Computed values

Within r²SCAN+rVV10, Pd2Se3 [R-3m, No. 166] (at a pressure of 2 GPa) is found to have a dilatation ΔV/V of -2.260 %.

HfSnPtSe6 [R3] (at 2 GPa) was studied in HSE06+D3, where its dilatation ΔV/V equals -7.313 %.

CuRh5Al9 [R3] (at 9 GPa) was studied in r2SCAN, where its dilatation ΔV/V equals -5.176 %.

CuGaI4 [I-4, No. 82] (at a pressure of 1.5 GPa) was studied in HSE06, where its dilatation ΔV/V equals -14.16 %.

Within r2SCAN, Ba4Zr3O10 [I4/mmm, No. 139] (at a pressure of 12 GPa) is found to have a dilatation ΔV/V of -7.023 %.

Within r²SCAN+rVV10, Bi3SbTe6 [R-3m, No. 166] (at a pressure of 6 GPa) is found to have a dilatation ΔV/V of -11.77 %.

Within r2SCAN, Mg3BN3 [P6_3/m, No. 176] (at a pressure of 9 GPa) is found to have a dilatation ΔV/V of -5.381 %.

FeCoPt2Ni2 [P-6m2, No. 187] (at a pressure of 4 GPa) was studied in PBEsol, where its dilatation ΔV/V equals -1.609 %.

YPd2Al [P6_3/mmc, No. 194] (at a pressure of 3 GPa) was studied in r2SCAN, where its dilatation ΔV/V equals -2.498 %.

Bi3Se4 [R-3m, No. 166] (at a pressure of 1 GPa) was studied in r²SCAN+D3(BJ), where its dilatation ΔV/V equals -2.788 %.